First-principles data

Calculations on Ga2 Sn1 Te1 [I-42d, tetragonal] with r2SCAN+rVV10 yield an elastic constant (C11) of 70.3 GPa, an elastic constant (C12) of 36.4 GPa, an elastic constant (C13) of 33.6 GPa, an elastic constant (C33) of 71.8 GPa, an elastic constant (C44) of 33.7 GPa and an elastic constant (C66) of 35.9 GPa. With r2SCAN+U, we obtain for the (110) surface plane of NiTa2O6 (nickel tantalate) [P4_2/mnm, tetragonal] (terminated by 2 O, with O beneath) an outer atoms move out from slab middle (O) of -0.04 Å.